{"compound": "RuCoCu2Al6", "space_group": "P3m1", "method": "HSE12", "electronic DOS in a window of about ±0.2 eV centered on the Fermi energy [states/eV per atom]": 0.245}
{"compound": "Al2WTi2", "space_group": "P4/mbm", "method": "PBEsol", "electronic DOS in a window of about ±0.2 eV centered on the Fermi energy [states/eV per atom]": 0.746, "Hill-averaged shear modulus GH [GPa]": 58.41, "Young's modulus (Voigt–Reuss–Hill average) [GPa]": 155.3, "C11 [GPa]": 201.4, "C12 [GPa]": 173.8, "C13 [GPa]": 118.6}
{"compound": "CoHf4Zr", "space_group": "P4/mmm", "system": "+1.2% uniaxial deformation along [001]", "method": "r²SCAN", "electronic DOS in a window of about ±0.2 eV centered on the Fermi energy [states/eV per atom]": 1.043, "strain energy [meV per atom]": 0.609, "uniaxial normal stress (compression negative) [GPa]": 0.764}
{"compound": "Pt2LuSi2", "space_group": "I4/mmm", "system": "keeping the LuCr2Si2 lattice", "method": "r²SCAN", "electronic DOS in a window of about ±0.2 eV centered on the Fermi energy [states/eV per atom]": 0.382}
{"compound": "WNb2ZrP4", "space_group": "Pmm2", "system": "keeping the TaNb2WP4 lattice", "method": "r2SCAN+SOC", "electronic DOS in a window of about ±0.2 eV centered on the Fermi energy [states/eV per atom]": 0.334}
{"compound": "NiTi4", "space_group": "I4/m", "method": "LDA", "remark": "doubtful: the average over energy may be far from the value at the Fermi level itself, and can even change the other way", "electronic DOS in a window of about ±0.2 eV centered on the Fermi energy [states/eV per atom]": 1.395}
{"compound": "Cu4Ta5Ge4", "space_group": "I4/m", "system": "(1 0 1) facet, film thickness 10.3 Å", "method": "HSE12s", "electronic DOS in a window of about ±0.2 eV centered on the Fermi energy [states/eV per atom]": 0.343}
{"compound": "V3HfCN3", "space_group": "I4mm", "system": "on the lattice of Ti3HfCN3", "method": "HSE06", "electronic DOS in a window of about ±0.2 eV centered on the Fermi energy [states/eV per atom]": 0.155, "spin polarization P close to the Fermi level [%]": -30.44, "largest local spin magnetic moment μ_spin [μ_B]": 1.542}
{"compound": "AlBN2", "space_group": "P2_1/m", "method": "r2SCAN+rVV10", "electronic DOS in a window of about ±0.2 eV centered on the Fermi energy [states/eV per atom]": 0.165}
{"compound": "ZnCu3La4", "space_group": "P4/mmm", "system": "at p = 8 GPa", "method": "HSE06", "electronic DOS in a window of about ±0.2 eV centered on the Fermi energy [states/eV per atom]": 0.807}
{"compound": "MgNiAs", "space_group": "F-43m", "method": "PBEsol", "electronic DOS in a window of about ±0.2 eV centered on the Fermi energy [states/eV per atom]": 0.526, "Fermi-surface average of vF [10⁵ m/s]": 5.795, "Hill-averaged shear modulus GH [GPa]": 42.10, "Young's modulus (Voigt–Reuss–Hill average) [GPa]": 111.1, "C11 [GPa]": 158.4, "C12 [GPa]": 74.50}
{"compound": "PdCo3Mn", "space_group": "Imm2", "system": "-3.6% biaxial (010) strain at constant perpendicular cell length", "method": "HSE06", "electronic DOS in a window of about ±0.2 eV centered on the Fermi energy [states/eV per atom]": 0.324, "spin polarization P close to the Fermi level [%]": -33.73, "largest local spin magnetic moment μ_spin [μ_B]": 3.623}
{"compound": "CuAl2-type Ta2Ni", "space_group": "I4/mcm", "system": "-1.5% biaxial strain in the (001) plane", "method": "r²SCAN", "electronic DOS in a window of about ±0.2 eV centered on the Fermi energy [states/eV per atom]": 0.899, "strain energy [meV per atom]": 10.55, "half-trace of the in-plane stress tensor (compression negative) [GPa]": -7.344}
{"compound": "AuSbSn", "space_group": "R-3m", "system": "keeping the CuSbSn lattice", "method": "AM05", "electronic DOS in a window of about ±0.2 eV centered on the Fermi energy [states/eV per atom]": 0.261}
{"compound": "RhRu", "space_group": "P-3m1", "method": "optB88-vdW", "electronic DOS in a window of about ±0.2 eV centered on the Fermi energy [states/eV per atom]": 1.179}
{"compound": "PbPt5P", "space_group": "P4/mmm", "system": "under biaxial strain of +1.2% in the (110) plane", "method": "r2SCAN+rVV10", "electronic DOS in a window of about ±0.2 eV centered on the Fermi energy [states/eV per atom]": 0.337, "strain energy [meV per atom]": 5.365, "half-trace of the in-plane stress tensor (compression negative) [GPa]": 4.332}